Simulation summary

## orthorhombic LiInS₂, temperature: 300, mass of: Li, mass: 107.9
Boltzmann equation in r2SCAN, with Li's mass set to 107.9 results
r2SCAN Boltzmann-transport lattice thermal conductivity κ_lat at 300 K, averaged over x, y and z, with the mass of one element artificially changed: 5.90 W m⁻¹ K⁻¹
maximum directional κ_L at 300 K from the r2SCAN phonon Boltzmann transport equation with one element's mass modified: 6.31 W m⁻¹ K⁻¹
lattice thermal conductivity along the least conductive direction at 300 K (BTE, r2SCAN, one element's atomic mass modified): 5.32 W m⁻¹ K⁻¹
κ_lat anisotropy ratio (max/min) at 300 K from the r2SCAN phonon BTE with mass substitution on a single element: 1.19
orientationally averaged lattice thermal conductivity κ_l at 300 K with monoisotopic elements and mass substitution on one species (Peierls–Boltzmann equation, r2SCAN): 6.15 W m⁻¹ K⁻¹
mean fractional linewidth ⟨Γ/ω⟩ at T = 300 K from the phonon BTE (r2SCAN, one element assigned a different mass): 1.67 %

## monoclinic Ba₂AlAmO₅ [P2₁, #4]
r2SCAN shifted to the HSE06 gap results
calculated E_onset − E_g: 0.01 eV
lowest photon energy with direct absorption coefficient α_dir ≥ 10 μm⁻¹: 2.74 eV
α at 589 nm (direct transitions only): 0.00 per μm
theoretical maximum power conversion efficiency of a 0.5 μm thick solar cell from direct absorption: 6.6 %

## CoW(PO4)2 [P21/m]
r2SCAN+U and HSE06 results
highest LO frequency of the IR-active modes: 1285 cm^-1

## LaTlS2 [R-3m]
HSE06 results
calculated band gap E_g: 2.7 eV

## orthorhombic BaY₂S₄ [Pnma, #62], at 600 kelvin
r2SCAN+rVV10 results
third- to second-order force ratio F_3/F_2 in percent at classical thermal displacements: 25
four-phonon percentage of the total scattering rate of heat-carrying phonons: 8
percentage contribution of tunneling to thermal conductivity: 14

## triclinic C₁₄H₁₄CuN₄O₈(011̄) [P1̄, #2], terminated by H over H (out of CH), C (out of CH), O, H (out of CH), CN, C (out of CH) and CH, from the bulk band edges
HSE06 results
E_vac − E_CBM: 1.9 eV

## PbFCl-type NdOCl(103), terminated by Cl over NdO
r²SCAN results
surface relaxation Δz of the outer Cl atoms (relative to the slab center, outward positive): 0.21 angstrom

## orthorhombic Ca₂Pd₅Zn₅ [Pmmm, #47]
r²SCAN results
modulus of elasticity in shear: 41.8 GPa
Young's modulus of elasticity: 110 GPa
lateral contraction ratio ν: 0.32
crystal density: 7.50 g/cm^3
bulk modulus: 99.6 GPa
universal anisotropy factor A_U: 0.15

## Ni2In3 on AlP(110)
r2SCAN with HSE06 band edges results
remark: this method failed its lab check
E_c − E_F at the interface: 0.91 eV
E_F − E_v at the interface: 1.35 eV

## orthorhombic PtTiO₄ [Cmmm, #65], temperature: 300
HSE06 results
HSE06 BTE lattice thermal conductivity κ_L in the best-conducting direction at 300 K: 41.96 W m⁻¹ K⁻¹
κ_L,avg (300 K, isotopically pure, BTE, HSE06): 22.82 W m⁻¹ K⁻¹
4ph share of the total scattering rate of heat-carrying phonons at 300 K (HSE06 phonon BTE): 11.9 %
κ-weighted median phonon MFP (HSE06, BTE, 300 K): 48.9 nm
lattice contribution to the a-axis thermal conductivity at 300 K (HSE06 + BTE): 12.26 W m⁻¹ K⁻¹
bb component of the lattice thermal conductivity tensor at 300 K (BTE with HSE06 force constants): 13.78 W m⁻¹ K⁻¹

## monoclinic Sr₂Ir₂Ga [C2/c, #15]
r²SCAN results
occupation n_5d per Ir atom: 8.4
E_F-referenced center of mass of the occupied Ir 5d partial DOS: -2.06 eV
occupation n_4s per Ga atom: 1.4
E_F-referenced center of mass of the occupied Ga 4s partial DOS: -6.40 eV
occupation n_4p per Ga atom: 2.4
E_F-referenced center of mass of the occupied Ga 4p partial DOS: -2.69 eV

## Fe6CoSi [R-3m]
r²SCAN results
modulus of elasticity in shear: 91 GPa
Young's modulus of elasticity: 235 GPa

## Ag5SiO4 [Pnnm]
HSE06 results
calculated band gap E_g: 1.5 eV

## monoclinic C₁₀H₁₀Br₄N₂Zn [P2₁/c, #14]
r2SCAN+D3(BJ) results
V/N: 14 Å3/atom

## orthorhombic LaIrGe₂(001) [Cmcm, #63], slab thickness = 4.4 Å
PBEsol results
density of electronic states g(E) within roughly 0.2 eV on either side of the Fermi level: 0.642 states/eV per atom

## cubic PbSi₇C₈ [F4̄3m, #216]
PBEsol+D3(BJ) results
calculated band gap E_g: 1.4 eV

## ZnNiAlO4 [C2/c]
r2SCAN+U results
AFM ordering temperature (T_N): 46 K
MFA critical temperature T_c: 57 K
Weiss constant θ: 44 K
magnon band width: 52 meV
speed of the fastest magnons: 6.2 km s⁻¹
lowest spin-wave speed c_min: 4.1 km s⁻¹

## rhombohedral ZnGaF₃(112̄0) [R3̄c, #167]
r²SCAN results
VBM depth below vacuum: 7.3 eV

## rhombohedral KLiTlP [R3m, #160]
HSE06 results
V/N: 27 Å3/atom

## monoclinic Ca₂AlGaSb₂O₁₀ [C2, #5]
MACE-MPA-0 (machine-learned potential) results
E_f: -2.4 eV/atom

## orthorhombic Ba₃Au₄Sb₄(100) [Immm, #71]
r2SCAN+rVV10 results
E_surf: 0.7 J/m2

## monoclinic Hf₂RhAs [P2₁/m, #11]
r²SCAN results
calculated band gap E_g: 0.0 eV

## monoclinic BaSc₂F₈ [C2, #5]
r²SCAN results
remark: signs depend on the cell's orientation
Pockels tensor component r43 (electronic part): 0.27 pm/V
Pockels tensor component r22 (electronic part): -0.47 pm/V
Pockels tensor component r41 (electronic part): -0.23 pm/V
Pockels tensor component r32 (electronic part): 0.27 pm/V
Pockels tensor component r52 (electronic part): -0.22 pm/V
Pockels tensor component r12 (electronic part): 0.06 pm/V

## La5Co2Pt [I4/mcm]
r²SCAN results
occupation n_5d per Pt atom: 9.0
E_F-referenced center of mass of the occupied Pt 5d partial DOS: -3.25 eV